First-principles data

Crystal; Symmetry; Theory; Result
Ag7Cd4NiGe4S16; P1; r2SCANh; "volume of the conventional unit cell (Z = 1) 720.3 Å³; volume per atom 22.51 Å³"
Tl2YUSe4; P2/m; r2SCAN+rVV10; unit cell volume (8 atoms) 234.5 Å³
Ru3RhB6; P3m1; r2SCAN; cell volume V (Z = 1) 94.40 Å³
Co6VO8; R-3m; PBE+U; "cell volume (hexagonal axes) 468.0 Å³; number of formula units Z 3"
Fe2Ni; Fm-3m; r2SCAN; volume of the unit cell (Z = 4) 164.7 Å³
FeSi-type RuGe; -; BLYP; conventional cell volume (Z = 4) 126.4 Å³
TiMoSiGe; Pmm2; HSE06; unit cell volume (Z = 2) 121.6 Å³
tantalum(V) oxide; Cmmm; PBE; unit-cell volume (Z = 2) 197.4 Å³
Sr2TaNO3; Cmcm; HSE06; unit cell volume (28 atoms) 411.7 Å³
CsLiMoO4; I-4; r2SCAN; "unit cell volume 286.6 Å³; number of formula units Z 2; volume per atom 20.47 Å³"
CsCl-type HoCd; -; r2SCAN; unit cell volume (Z = 1) 50.72 Å³
In4NP3; Amm2; PET-MAD-S 1.6 (machine-learned potential); "conventional cell volume (16 atoms) 366.1 Å³; volume per atom 22.88 Å³"
2H-LiNbS2; -; PBEsol; "cell volume 123.4 Å³; number of atoms in the cell 8; volume per atom 15.43 Å³"
HfPd8; I4/mmm; vdW-DF-C09; "volume of the conventional unit cell 270.2 Å³; number of atoms in the cell 18"
Na2LiTaSSe3; Cm; PBEsol; cell volume V (16 atoms) 611.8 Å³
LuTlSSe; P-6m2; MS-PBEl; "volume of the conventional unit cell 214.6 Å³; number of atoms in the cell 8; volume per atom 26.82 Å³"
LuAl3O6; R3; SevenNet-l3i5 (machine-learned potential); "cell volume V (hexagonal axes) 292.2 Å³; number of formula units Z 3; volume per atom 9.740 Å³"
LiRuIn2; Fm-3m; LDA; "cell volume 256.3 Å³; number of formula units Z 4"
Na2Te; Fm-3m; PW91; "volume of the unit cell 393.4 Å³; number of formula units Z 4"
Mg5S3SeTe; Imm2; LDA; "unit-cell volume 499.7 Å³; number of formula units Z 2"
ideal beta-cristobalite germanium oxide; -; LDA; unit cell volume (24 atoms) 477.6 Å³
SrEuRu4Al6; P6/mmm; MACE-MPA-0 (machine-learned potential); "cell volume V 218.2 Å³; number of formula units Z 1"
In5GaAs3Sb3; P3m1; r2SCAN; "volume of the conventional unit cell 370.4 Å³; number of formula units Z 1; volume per atom 30.86 Å³"
TlNiAsBr6; P312; r2SCAN+U+rVV10; "cell volume (9 atoms) 280.3 Å³; volume per atom 31.14 Å³"